DFT results

* tetragonal NdNi2Ge2 (No. 139): PET-OMat-S (machine-learned potential) volume of the conventional unit cell 169.3 Å³, number of atoms in the cell 10, volume per atom 16.93 Å³